DFT results

Calculations on rubidium tetrafluoroaluminate (RbAlF4) [P4/mbm] with r²SCAN yield a unit cell volume of 164.2 Å³ and a number of formula units Z of 2. Calculations on Y2CBr2 [R-3m] with HSE06+D3 yield a unit cell volume (hexagonal axes) of 359.0 Å³ and a number of atoms in the cell of 15. Calculations on Sr2CeYCu2RuO10 [I4mm] with r²SCAN yield a unit cell volume (Z = 2) of 418.9 Å³. With PET-OMat-S (machine-learned potential), we obtain for AuPd4In [Cmmm] a unit cell volume of 198.1 Å³ and a number of formula units Z of 2.